Calculations on CeSi (space group #62) with r²SCAN yield a unit cell volume of 195.6 Å³ and a number of formula units Z of 4.